Simulation summary

1. Co4SiP8 (#88): PBE unit-cell volume 736.3 Å³, number of atoms in the cell 52